First-principles data

La$_{2}$Th$_{3}$Sn$_{3}$B [P6$_{3}$/mcm, No. 193] by r2SCAN meta-GGA → V/N 29.4 Å^3/atom
MnSbS2Cl [C2/m] by HSE06 hybrid DFT → calculated band gap 2.29 eV
CeIrSn [P-62m, No. 189] by r2SCAN meta-GGA → shear modulus 53.2 GPa, modulus of elasticity in tension 140 GPa, Poisson coefficient 0.31, volumetric mass density 11.4 g/cm^3, bulk modulus 124 GPa, universal anisotropy index A^U 0.02
Pd$_{5}$SbAs [P4/mmm, No. 123] by r2SCAN meta-GGA → DOS(E$_{F}$) 0.67 per eV per atom
CdZnGe2P4 [I-4], at 300 K by r2SCAN meta-GGA → upper cut-off frequency enclosing 50% of the integrated spectral thermal conductivity κ(ω) for 100 nm grains 66 1/cm, upper cut-off frequency enclosing 90% of the integrated spectral thermal conductivity κ(ω) for 100 nm grains 151 1/cm
Sc3AgAl2 [P4/mmm], on the lattice of Sc3CuAl2 by HSE06 hybrid DFT → frequency of the lowest Γ-point optical mode (negative values denote imaginary frequencies) 97.02 1/cm
Zr4C3N [R-3m] by OFR2 → volumetric mass density 6.76 g/cm^3, N(E$_{F}$) 0.16 per eV per atom
LaNiB$_{3}$O$_{7}$ [Cmme, No. 67], at 300 K by r2SCAN+U → lattice contribution to the thermal conductivity 11 W/m·K, κ$_{L}$ (isotopically pure) 11 W/m·K, phonon thermal conductivity for a grain size of 100 nm 7.0 W/m·K, thermal diffusivity of the lattice 4.2 mm²/s, volumetric heat capacity at constant volume 2.63 MJ/(m³ K), heat-capacity-weighted phonon–phonon linewidth in per cent of frequency 1.0
C$_{14}$H$_{24}$Ag$_{2}$F$_{4}$O$_{4}$S$_{4}$ [P-1, No. 2], holes by HSE06 + SOC → S (300 K, doping 1e+18 cm⁻³) 662 μV K⁻¹, S (300 K, doping 1e+19 cm⁻³) 464 μV K⁻¹, S (300 K, doping 1e+20 cm⁻³) 266 μV K⁻¹, S (300 K, doping 1e+21 cm⁻³) 70 μV K⁻¹
P6$_{3}$/m Si$_{3}$N$_{4}$(11-20) on I-42d CdGeAs$_{2}$(101) by r2SCAN+rVV10 with HSE06 band edges → hole barrier from Si$_{3}$N$_{4}$ into CdGeAs$_{2}$ -0.69 eV, electron barrier from CdGeAs$_{2}$ into Si$_{3}$N$_{4}$ 4.64 eV
MnNiCu$_{2}$ [I-4m2, No. 119] by r2SCAN meta-GGA → DOS(E$_{F}$) 0.36 per eV per atom
Na$_{2}$CaSnSTe$_{3}$ [Cm, No. 8], +3% biaxial strain in the (100) plane, other dimensions held by B3LYP → calculated direct band gap 2.141 eV